Computed values

compound, symmetry, case, functional, onset of strong absorption (10 per μm) [eV], reflectance at 589 nm [%], refractive index at 589 nm, extinction coefficient at 589 nm, refractive index at 193 nm, extinction coefficient at 193 nm, experiment
In2AlPSbAs, Pm, -, TPSSh, 2.257, 33.69, 3.737, 0.323, 1.273, 2.587, -
AlVO4, I4_1/amd, on the lattice of ScVO4, hybrid DFT (HSE06), 4.535, 13.31, 2.149, 0.000, 2.358, 0.882, -
beta-BeO, -, -, DFT (r2SCAN), 8.777, 6.315, 1.671, 0.000, 1.798, 0.000, "BeO (hexagonal, P63mc): refractive index = 1.72 (at 589 nm)"
K6OSe2, P-3m1, -, CAM-B3LYP, 6.174, 6.559, 1.689, 0.000, 2.115, 0.247, -
Ba2OTe, P4/nmm, "-3% biaxial strain in the (001) plane, other dimensions held", GAM, 2.843, 21.86, 2.753, 0.085, 1.362, 1.828, -
K3NaH4S4, P1, -, DFT (PBEsol), 4.980, 6.844, 1.709, 0.000, 1.976, 0.916, -